When tetragonal YTiSi (space group P4/nmm) is calculated with PBEsol+DMFT, the linear specific heat coefficient γ is 9.255 mJ/(mol K²).
We ran r²SCAN+rVV10 on BaGa2As (space group Cm) and found that its energy above the convex hull is 98 meV/atom, its cohesive energy E_c is 3.54 eV atom⁻¹, its density of states at the Fermi level is 0.07 per eV per atom, its γ_bare is 0.68 mJ/(mol K²) and its theoretical density is 5.81 g/cm³.
When orthorhombic BaMg2Si2O7 (space group Pnma) is calculated with r²SCAN, quasi-harmonic to first order, at constant pressure, with the electrons' part, if any, the heat capacity at constant pressure at 300 K (r2SCAN) is 210 J/(mol K).
We ran PBEsol+DMFT on Nb2WSi6 (space group C222) and found that its linear specific heat coefficient γ is 6.795 mJ/(mol K²).
When trigonal CrMoP2 (space group P-3m1) is calculated with PBEsol+DMFT, the linear specific heat coefficient γ is 7.396 mJ/(mol K²).
When cubic strontium scandate (SrSc2O4) (space group Fd-3m) is calculated with r2SCAN, the heat capacity at constant volume (50 K) is 16.1 J/(mol K), the heat capacity at constant volume (100 K) is 53.9 J/(mol K), the heat capacity at constant volume (200 K) is 112.0 J/(mol K), the heat capacity at constant volume (298 K) is 139.3 J/(mol K), the heat capacity at constant volume (600 K) is 164.5 J/(mol K) and the heat capacity at constant volume (1000 K) is 170.8 J/(mol K).
When orthorhombic YIrB4 (space group Cmmm) is calculated with r2SCAN, the energy above the convex hull is 49 meV/atom, the cohesive energy E_c is 6.66 eV atom⁻¹, the density of states at the Fermi level is 0.18 per eV per atom, the γ_bare is 2.52 mJ/(mol K²), the theoretical density is 8.75 g/cm³ and the formation energy E_f calculated with spin–orbit coupling (SOC) is -0.652 eV atom⁻¹.
We ran r2SCAN on orthorhombic Tm2YbS4 (space group Pnma) and found that its energy above the convex hull is 0.0 meV/atom, its density of states at the Fermi level is 0.34 per eV per atom, its γ_bare is 5.53 mJ/(mol K²), its theoretical density is 6.77 g/cm³, its net magnetic moment excluding Tm 4f moments is 0.06 μB per formula unit and its formation energy E_f calculated with spin–orbit coupling (SOC) is -2.421 eV atom⁻¹.
When orthorhombic Zn3CrN4 (space group Pmn21) is calculated with r2SCAN, the vibrational entropy at 50 K is 8.8 J/(mol K), the vibrational entropy at 100 K is 37.6 J/(mol K), the vibrational entropy at 200 K is 98.4 J/(mol K), the vibrational entropy at 298 K is 150.4 J/(mol K), the vibrational entropy at 600 K is 267.2 J/(mol K) and the vibrational entropy at 1000 K is 363.2 J/(mol K).
We ran PBEsol+DMFT on rhombohedral V2Mn3CoSi2 (space group R3m) and found that its linear specific heat coefficient γ is 3.648 mJ/(mol K²).
When non-crystalline zinc silicon oxide (Zn0.8Si0.2O1.2) is calculated with r²SCAN+rVV10 (remark: a learned potential made the glass), the vibrational entropy at 300 K is 2.56 k_B per atom and the zero-point energy is 69.7 meV/atom.
When rhombohedral TaNb2AuC2S (space group R3m) is calculated with r²SCAN, harmonic, at constant volume, the lattice specific heat at 298 K in the harmonic approximation (r2SCAN) is 140.7 J/(mol K).